DFT-r2SCAN predicts that TiRuCN (P3m1) has a lowest optical phonon at the zone centre (negative if imaginary) of 79.45 cm⁻¹.
DFT-HSE06 predicts that CaBiO2I (Cmcm) has a static dielectric constant of 16.9.
r²SCAN+U fit to orders gives rhombohedral double perovskite La$_{2}$NiMnO$_{6}$ (transition: Curie) a Curie-Weiss temperature by the fit to orders of 340 K, a magnon bandwidth by the fit to orders of 184 meV and a spin-wave stiffness by the fit to orders of 152 meV Å². When LaMn0.5Ni0.5O3 (alloy, orthorhombic, Pnma) is measured, the Curie-Weiss temperature is 300 K.
DFT-PBE predicts that Y$_{4}$Ir$_{2}$CuBr$_{2}$ (I4/mmm) has a magnetic moment of 0.00 μB per atom.
DFT-r2SCAN gives LiPF$_{6}$ (R$\bar{3}$) a bulk modulus of 24 GPa.
DFT-r2SCAN gives CuMg$_{3}$O$_{4}$ (I4/mcm) a largest atomic moment of 0.55 μB, a magnetisation of 0.00 T and a lead of parallel spins over the best other order of -64 meV per magnetic atom.
DFT-r2SCAN predicts that MgRhCd (I4mm) has a formation energy of -0.32 eV per atom.
r²SCAN+D4, averaged at 300 K gives Bi2Cd2S3I4 (P-3m1) a mean hole mass of 2.06 mₑ.
DFT-r2SCAN predicts that CaSiF6 (R-3) (no spin) has a shear modulus of 20 GPa and a Young's modulus of 38 GPa.
PET-OMat, quasi-harmonic to first order (on a structure that the potential relaxed and DFT didn't) predicts that orthorhombic ThRe2Si2 (Imma) has a mean linear thermal expansion at 300 K by a learned potential of 6.5 10⁻⁶/K, a mean linear thermal expansion from 300 to 1000 K by a learned potential of 7.0 10⁻⁶/K, a mean Grüneisen parameter at 300 K by a learned potential of 1.47, a thermal expansion along a at 300 K by a learned potential of 5.7 10⁻⁶/K, a thermal expansion along b at 300 K by a learned potential of 6.6 10⁻⁶/K and a thermal expansion along c at 300 K by a learned potential of 7.4 10⁻⁶/K.
HSE06 with spin-orbit coupling predicts that RbNbOI$_{4}$ (C2) has an excess of the least direct gap over the band gap by HSE06 with spin-orbit coupling of 0.00 eV and a narrowing of HSE06's band gap by spin-orbit coupling of 0.16 eV.
DFT-r2SCAN predicts that V$_{3}$Sn (Pm$\bar{3}$n) has a largest atomic moment of 1.51 μB, a magnetisation of 0.00 T, a size of the spin polarisation at Fermi level of 0.0 % and a lead of parallel spins over the best other order of -55 meV per magnetic atom.